Simulation summary

| compound | space group | case | theory | remark | surface ionization energy [eV] |
|---|---|---|---|---|---|
| Pb4Se3Te | P21/m | (100) surface, 10.1 Å film | SCAN | doubtful: the cells may differ in a second way, such as a distortion that only some of them made, so their differences needn't come from the stated change | 4.74 |
| (101)-oriented tetragonal BaMn₂P₂ surface | I4/mmm | P-terminated, with Mn beneath, from the bulk band edges | DFT (r2SCAN) | - | 4.43 |